First-principles data

Within PBEsol, HfTaAl [P6<sub>3</sub>/mmc] is found to have a volume of the conventional unit cell (6 atoms) of 107.2 Å³ and a volume per atom of 17.86 Å³.
NbCr<sub>6</sub>Mo [P4/mmm] was studied in r²SCAN, where its volume of the conventional unit cell (Z = 1) equals 101.1 Å³.
LaRu2GeP [I4mm] was studied in r2SCAN+SOC, where its volume of the conventional unit cell (10 atoms) equals 179.3 Å³.
PbSb2O6-type CaSb<sub>2</sub>O<sub>6</sub> was studied in PBE, where its volume of the conventional unit cell (Z = 1) equals 129.5 Å³.
Within rev-vdW-DF2, CaYPdAg [F-43m] is found to have a volume of the conventional unit cell (16 atoms) of 360.1 Å³.
ideal beta-cristobalite GeO<sub>2</sub> was studied in PBE (remark: doubtful), where its volume of the conventional unit cell equals 511.7 Å³ and its number of formula units Z equals 8.
MoSiO<sub>4</sub> [Cmmm] was studied in SevenNet-0 (machine-learned potential), where its volume of the conventional unit cell (12 atoms) equals 117.7 Å³ and its volume per atom equals 9.809 Å³.
Within PBE+D2, Ga<sub>4</sub>As<sub>3</sub>P [P-43m] is found to have a volume of the conventional unit cell of 173.2 Å³ and a number of formula units Z of 1.
Hg<sub>3</sub>Zn<sub>3</sub>Se<sub>5</sub>Te [P3m1] was studied in r2SCAN-L, where its volume of the conventional unit cell (12 atoms) equals 330.8 Å³.
K<sub>2</sub>ZnSiTe<sub>4</sub> [I-42m] was studied in ωB97X, where its volume of the conventional unit cell (16 atoms) equals 532.9 Å³ and its volume per atom equals 33.30 Å³.
Within PBE, Zr<sub>3</sub>Si<sub>3</sub>N<sub>8</sub> [R-3m] is found to have a volume of the conventional unit cell (hexagonal axes, Z = 3) of 464.9 Å³.
Within PET-OMat-S (machine-learned potential), LuCoF<sub>5</sub> [C2/c] is found to have a volume of the conventional unit cell (Z = 4) of 401.8 Å³.
Within r²SCAN, half-Heusler TmPtSb is found to have a volume of the conventional unit cell of 276.0 Å³, a number of atoms in the cell of 12 and a volume per atom of 23.00 Å³.
BaRuIrGe<sub>2</sub> [I-4m2] was studied in PBEsol, where its volume of the conventional unit cell equals 201.4 Å³ and its number of atoms in the cell equals 10.
AuSnSb [P2<sub>1</sub>3] was studied in HSE06, where its volume of the conventional unit cell (Z = 4) equals 295.9 Å³ and its volume per atom equals 24.66 Å³.
Within r²SCAN, Zr<sub>3</sub>F<sub>11</sub> [C2] is found to have a volume of the conventional unit cell (Z = 4) of 733.0 Å³ and a volume per atom of 13.09 Å³.
Within HSE06, YAg [Pm-3m] is found to have a volume of the conventional unit cell of 48.34 Å³, a number of formula units Z of 1 and a volume per atom of 24.17 Å³.
Ca3SeC3 [P-6m2] was studied in MACE-MPA-0 (machine-learned potential), where its volume of the conventional unit cell (7 atoms) equals 133.6 Å³.
KAu2P [I-42d] was studied in PBEsol, where its volume of the conventional unit cell (16 atoms) equals 478.2 Å³.
Within PBEsol, Sc5GeS4 [I4/m] is found to have a volume of the conventional unit cell (20 atoms) of 353.9 Å³.
Zn<sub>4</sub>Ga<sub>7</sub>Al [Amm2] was studied in WC, where its volume of the conventional unit cell equals 429.1 Å³ and its number of formula units Z equals 2.
Within r²SCAN, TiRh<sub>5</sub>Zn<sub>2</sub> [I4/mmm] is found to have a volume of the conventional unit cell of 218.7 Å³ and a number of formula units Z of 2.
Ba<sub>2</sub>V<sub>3</sub>O<sub>9</sub> [P2<sub>1</sub>] was studied in HSE06, where its volume of the conventional unit cell (Z = 2) equals 422.8 Å³.
ReSTe [F-43m] was studied in PBEsol, where its volume of the conventional unit cell (Z = 16) equals 1008 Å³.
Within LDA, V3TaNb2C6 [P-6] is found to have a volume of the conventional unit cell of 130.8 Å³ and a number of formula units Z of 1.
TiTa7 [P4/mmm] was studied in EAM (force field), where its volume of the conventional unit cell (8 atoms) equals 143.7 Å³ and its volume per atom equals 17.96 Å³.
NiAs-type IrSn [P63/mmc] was studied in LAK, where its volume of the conventional unit cell equals 80.85 Å³ and its number of atoms in the cell equals 4.
RhGa<sub>3</sub> [P4<sub>2</sub>/mnm] was studied in r²SCAN, where its volume of the conventional unit cell (16 atoms) equals 277.3 Å³.
Within HSE06, Sr<sub>2</sub>PtH<sub>4</sub> [I4/mmm] is found to have a volume of the conventional unit cell (14 atoms) of 207.2 Å³.
Within PBE, Fe<sub>4</sub>Te<sub>7</sub>S [R3] is found to have a volume of the conventional unit cell (hexagonal axes) of 708.1 Å³ and a number of formula units Z of 3.
Within HSE06, Pt2CuAl [P4/mmm] is found to have a volume of the conventional unit cell (Z = 1) of 55.08 Å³.
Within SevenNet-0+D3(BJ) (machine-learned potential), CdZnCl4 [P2/m] is found to have a volume of the conventional unit cell of 141.6 Å³, a number of formula units Z of 1 and a volume per atom of 23.60 Å³.